Computed values

[r²SCAN+rVV10, against HSE06's band edges] MgHg2Te3 (Cc, #9), interstitial N (N_{i}): defect's acceptor level, above the valence-band top = 0.89 eV, defect's deepest level, from the nearer band edge = 0.16 eV